Computed values

Ag5Sn [P-62m] by PET-OMAD-S (machine-learned potential) -> unit cell volume (Z = 1) 105.2 Å³, volume per atom 17.53 Å³
MgMo<sub>2</sub>CH<sub>4</sub> [P-3m1] by r²SCAN -> conventional cell volume 65.20 Å³, number of formula units Z 1
Pd<sub>3</sub>AuCuSn [P3m1] by GGA-PBE -> cell volume V 97.14 Å³, number of formula units Z 1
CuGaSeTe [P4/mmm] by MACE-MPA-0 (machine-learned potential) -> unit cell volume (Z = 1) 84.59 Å³, volume per atom 21.15 Å³
Sr<sub>3</sub>Sn<sub>2</sub>GeF<sub>18</sub> [R32] by PET-MAD-S 1.6 (machine-learned potential) -> conventional cell volume (hexagonal axes, Z = 3) 1169 Å³, volume per atom 16.23 Å³
YGaPbSi [P4/mmm] by HISS+SOC -> unit cell volume 174.8 Å³, number of formula units Z 2
SiGeO4 [F-43m] by GGA-PBE (remark: doubtful) -> conventional cell volume 470.6 Å³, number of formula units Z 4
RhNiAl<sub>2</sub> [Cmmm] by HSE03 (remark: doubtful: it relaxed to a cell whose proportions differ from the given one's by over 8%) -> volume of the conventional unit cell (8 atoms) 100.7 Å³, volume per atom 12.59 Å³